First-principles data

DFT (PBE) gives cubic Rb2TiBr6 (rubidium hexabromotitanate(IV)) (No. 225) a density of 3.68 g/cm³, an energy above competing phases of -22 meV/atom and a cohesive energy of 3.18 eV/atom.